Calculated properties

With r2SCAN, we obtain for CaNi4Ge (Cmmm) (remark: metallic, and in good metals electrons carry most of the heat) a ratio of bulk modulus to shear modulus of 2.10, a longitudinal wave speed c$_{L}$ of 5.73 km/s, a transverse sound velocity of 3.09 km/s, a mean acoustic wave velocity of 3.45 km/s, a characteristic Debye temperature Θ of 428 K and a minimum lattice thermal conductivity κ$_{min}$ of 1.2 W/m·K. With r2SCAN, we obtain for AlBiO$_{3}$ (Pcca, orthorhombic) a ratio of bulk modulus to shear modulus of 1.86, a longitudinal wave speed c$_{L}$ of 4.90 km/s, a transverse sound velocity of 2.74 km/s, a mean acoustic wave velocity of 3.05 km/s, a characteristic Debye temperature Θ of 383 K and a minimum lattice thermal conductivity κ$_{min}$ of 1.0 W/m·K. Calculations on Mn$_{2}$MoNb$_{3}$ (P4/mmm, tetragonal) with r2SCAN (remark: metallic, and in good metals electrons carry most of the heat) yield a ratio of bulk modulus to shear modulus of 2.45, a longitudinal wave speed c$_{L}$ of 5.03 km/s, a transverse sound velocity of 2.58 km/s, a mean acoustic wave velocity of 2.89 km/s, a characteristic Debye temperature Θ of 343 K and a minimum lattice thermal conductivity κ$_{min}$ of 0.90 W/m·K. Calculations on Zn3P2S8 (P-4n2) with r2SCAN yield a ratio of bulk modulus to shear modulus of 1.82, a longitudinal wave speed c$_{L}$ of 4.80 km/s, a transverse sound velocity of 2.70 km/s, a mean acoustic wave velocity of 3.00 km/s, a characteristic Debye temperature Θ of 322 K and a minimum lattice thermal conductivity κ$_{min}$ of 0.73 W/m·K. Calculations on S$_{4}$ScTa$_{2}$ (Imm2, orthorhombic) with r2SCAN yield a ratio of bulk modulus to shear modulus of 1.73, a longitudinal wave speed c$_{L}$ of 5.27 km/s, a transverse sound velocity of 3.01 km/s, a mean acoustic wave velocity of 3.35 km/s, a characteristic Debye temperature Θ of 377 K and a minimum lattice thermal conductivity κ$_{min}$ of 0.90 W/m·K. Calculations on B$_{4}$Co$_{4}$Lu (P4$_{2}$/nmc, tetragonal) with r2SCAN (remark: metallic, and in good metals electrons carry most of the heat) yield a ratio of bulk modulus to shear modulus of 2.09, a longitudinal wave speed c$_{L}$ of 6.68 km/s, a transverse sound velocity of 3.61 km/s, a mean acoustic wave velocity of 4.03 km/s, a characteristic Debye temperature Θ of 568 K and a minimum lattice thermal conductivity κ$_{min}$ of 1.7 W/m·K. Calculations on ScSn$_{4}$Sr$_{2}$Zn$_{3}$ (P$\bar{4}$m2, tetragonal) with r2SCAN (remark: metallic, and in good metals electrons carry most of the heat) yield a ratio of bulk modulus to shear modulus of 2.00, a longitudinal wave speed c$_{L}$ of 3.86 km/s, a transverse sound velocity of 2.12 km/s, a mean acoustic wave velocity of 2.36 km/s, a characteristic Debye temperature Θ of 238 K and a minimum lattice thermal conductivity κ$_{min}$ of 0.52 W/m·K. Calculations on Mg$_{2}$Pd$_{6}$Pt (P4$_{2}$/mnm, tetragonal) with r2SCAN (remark: metallic, and in good metals electrons carry most of the heat) yield a ratio of bulk modulus to shear modulus of 2.87, a longitudinal wave speed c$_{L}$ of 4.62 km/s, a transverse sound velocity of 2.25 km/s, a mean acoustic wave velocity of 2.53 km/s, a characteristic Debye temperature Θ of 304 K and a minimum lattice thermal conductivity κ$_{min}$ of 0.83 W/m·K. Calculations on Nb2O2(SO4)3 (Pna21) with r2SCAN yield a ratio of bulk modulus to shear modulus of 1.74, a longitudinal wave speed c$_{L}$ of 4.73 km/s, a transverse sound velocity of 2.70 km/s, a mean acoustic wave velocity of 3.00 km/s, a characteristic Debye temperature Θ of 374 K and a minimum lattice thermal conductivity κ$_{min}$ of 0.99 W/m·K. With r2SCAN, we obtain for alpha-cristobalite GeO2 (P41212) a ratio of bulk modulus to shear modulus of 0.80, a longitudinal wave speed c$_{L}$ of 3.73 km/s, a transverse sound velocity of 2.55 km/s, a mean acoustic wave velocity of 2.78 km/s, a characteristic Debye temperature Θ of 338 K and a minimum lattice thermal conductivity κ$_{min}$ of 0.82 W/m·K. Experiment gives GeO2 (rutile, P42/mnm) a longitudinal speed of sound of 8.56 km/s (298 K) and a transverse speed of sound of 4.9 km/s (298 K). Experiment gives GeO2 (tetragonal, P42/mnm) a Debye temperature of 870 K. With r2SCAN, we obtain for La$_{4}$OSe$_{6}$V (P6$_{3}$mc, hexagonal) a ratio of bulk modulus to shear modulus of 2.14, a longitudinal wave speed c$_{L}$ of 4.28 km/s, a transverse sound velocity of 2.30 km/s, a mean acoustic wave velocity of 2.57 km/s, a characteristic Debye temperature Θ of 263 K and a minimum lattice thermal conductivity κ$_{min}$ of 0.59 W/m·K. Calculations on Hf$_{4}$NSe$_{5}$ (C2/m, monoclinic) with r2SCAN (remark: metallic, and in good metals electrons carry most of the heat) yield a ratio of bulk modulus to shear modulus of 1.33, a longitudinal wave speed c$_{L}$ of 3.94 km/s, a transverse sound velocity of 2.42 km/s, a mean acoustic wave velocity of 2.67 km/s, a characteristic Debye temperature Θ of 290 K and a minimum lattice thermal conductivity κ$_{min}$ of 0.65 W/m·K. With r2SCAN, we obtain for SnGeF6 (C2/c) a ratio of bulk modulus to shear modulus of 1.23, a longitudinal wave speed c$_{L}$ of 3.19 km/s, a transverse sound velocity of 1.99 km/s, a mean acoustic wave velocity of 2.19 km/s, a characteristic Debye temperature Θ of 272 K and a minimum lattice thermal conductivity κ$_{min}$ of 0.69 W/m·K. With r2SCAN, we obtain for rhombohedral lithium niobate (R3c, rhombohedral) a ratio of bulk modulus to shear modulus of 1.74, a longitudinal wave speed c$_{L}$ of 6.66 km/s, a transverse sound velocity of 3.80 km/s, a mean acoustic wave velocity of 4.23 km/s, a characteristic Debye temperature Θ of 573 K and a minimum lattice thermal conductivity κ$_{min}$ of 1.6 W/m·K. As measured, it has a longitudinal speed of sound of 7.43 km/s (single crystal, 290 K, at 500 MHz, pulse echo), a transverse speed of sound of 3.57 km/s and a Debye temperature of 503 K (diffraction, niobium-rich crystal, X-ray Debye-Waller factor). With r2SCAN, we obtain for BSiTa$_{4}$ (P4/mcc, tetragonal) (remark: metallic, and in good metals electrons carry most of the heat) a ratio of bulk modulus to shear modulus of 1.50, a longitudinal wave speed c$_{L}$ of 5.65 km/s, a transverse sound velocity of 3.36 km/s, a mean acoustic wave velocity of 3.72 km/s, a characteristic Debye temperature Θ of 451 K and a minimum lattice thermal conductivity κ$_{min}$ of 1.1 W/m·K. Calculations on C$_{16}$H$_{26}$Cl$_{2}$N$_{2}$O$_{16}$ (P$\bar{1}$, triclinic) with r2SCAN+rVV10 yield a ratio of bulk modulus to shear modulus of 2.69, a longitudinal wave speed c$_{L}$ of 4.24 km/s, a transverse sound velocity of 2.11 km/s, a mean acoustic wave velocity of 2.37 km/s, a characteristic Debye temperature Θ of 342 K and a minimum lattice thermal conductivity κ$_{min}$ of 1.1 W/m·K.